DFT results

orthorhombic Ba3SrPBr5 (Imm2, orthorhombic) by HSE06 → volume of the conventional unit cell (20 atoms) 767.1 Å³, volume per atom 38.35 Å³
trigonal TiZrS4 (P3m1, trigonal) by PBE+D3(BJ) → volume of the conventional unit cell 122.3 Å³, number of formula units Z 1, volume per atom 20.38 Å³
tetragonal Sr2NbRuO6 (P4/mbm, tetragonal) by SevenNet-0 (machine-learned potential) → volume of the conventional unit cell 261.6 Å³, number of atoms in the cell 20, volume per atom 13.08 Å³
calcite-type vanadium borate (R-3c, rhombohedral) by PBE0 → volume of the conventional unit cell (hexagonal axes) 268.2 Å³, number of formula units Z 6, volume per atom 8.940 Å³